Simulation summary

With optPBE-vdW, we obtain for WHfMoO6 [No. 1] (remark: not the ground state) a unit cell volume of 164.8 Å³, a number of formula units Z of 1 and a volume per atom of 18.31 Å³. With DFT-PBEsol, we obtain for FePd [No. 166] a unit cell volume (hexagonal axes) of 79.52 Å³ and a number of formula units Z of 3. Calculations on RbKZnO2 [No. 107] with SevenNet-l3i5 (machine-learned potential) yield a unit cell volume of 228.8 Å³, a number of formula units Z of 2 and a volume per atom of 22.88 Å³. Calculations on LuScS2Br2 [No. 25] with r2SCAN+D3(BJ) yield a unit cell volume of 159.2 Å³, a number of atoms in the cell of 6 and a volume per atom of 26.53 Å³. With DFT-PBE, we obtain for Ge5SiC2 [No. 160] a unit cell volume (hexagonal axes) of 421.2 Å³ and a number of formula units Z of 3. Calculations on KNa2PS4 [No. 121] with r2SCAN+rVV10 yield a unit cell volume of 390.1 Å³ and a number of formula units Z of 2. With DFT-PBEsol, we obtain for Rb2WCl6 [No. 225] a unit cell volume (36 atoms) of 958.1 Å³ and a volume per atom of 26.61 Å³. With DFT-PBEsol, we obtain for Al2SiGeP2 [No. 8] a unit cell volume of 250.8 Å³ and a number of atoms in the cell of 12. With MACE-MPA-0 (machine-learned potential), we obtain for TaNbPd10Ag4 [No. 65] a unit cell volume of 517.1 Å³ and a number of atoms in the cell of 32. Calculations on KTlIn2C2 [No. 187] with DFT-r2SCAN yield a unit cell volume of 131.0 Å³, a number of formula units Z of 1 and a volume per atom of 21.84 Å³. With DFT-r2SCAN, we obtain for LuCuO2 [No. 166] a unit cell volume (hexagonal axes, Z = 3) of 173.6 Å³. Calculations on VCl3 [No. 148] with r2SCAN+U+rVV10 yield a unit cell volume (hexagonal axes, Z = 6) of 554.4 Å³. Calculations on Mo3Pt5 [No. 123] with MEAM (force field) (remark: doubtful: it relaxed to a cell whose proportions differ from the given one's by over 8%) yield a unit cell volume of 118.8 Å³ and a number of atoms in the cell of 8. With DFT-r2SCAN, we obtain for Ca3Al2O6 [I4/mmm] a unit cell volume (Z = 2) of 252.3 Å³. Calculations on α-ThSi2-type LaSi2 [No. 141] with revPBE+D3 yield a unit cell volume (12 atoms) of 246.1 Å³. With r2SCAN+rVV10, we obtain for Bi4TeSe5 [No. 10] a unit cell volume (10 atoms) of 305.8 Å³ and a volume per atom of 30.58 Å³. Calculations on Hf4Zr2CS5 [No. 8] with DFT-PBEsol yield a unit cell volume (24 atoms) of 390.0 Å³. With DFT-r2SCAN, we obtain for Sc3RuAu2 [No. 123] a unit cell volume of 109.8 Å³ and a number of formula units Z of 1. With r2SCAN+rVV10, we obtain for Cs2Ru8Ir4Al7Ge3Si2 [No. 139] a unit cell volume (Z = 2) of 840.8 Å³. With optB86b-vdW, we obtain for K2ReH9 [No. 189] a unit cell volume (Z = 3) of 422.6 Å³ and a volume per atom of 11.74 Å³. With MACE-MPA-0 (machine-learned potential), we obtain for Hf3MnRu2 [No. 123] a unit cell volume of 99.62 Å³ and a number of atoms in the cell of 6. With PET-OMAD-S+D3(BJ) (machine-learned potential), we obtain for β-Ge3N4 a unit cell volume (Z = 2) of 170.9 Å³ and a volume per atom of 12.21 Å³. Calculations on MnFe2PtNi4 [No. 123] with MACE-MPA-0 (machine-learned potential) yield a unit cell volume of 96.65 Å³ and a number of atoms in the cell of 8. With DFT-r2SCAN, we obtain for Cd4SiS6 [No. 9] a unit cell volume (44 atoms) of 1029 Å³ and a volume per atom of 23.39 Å³.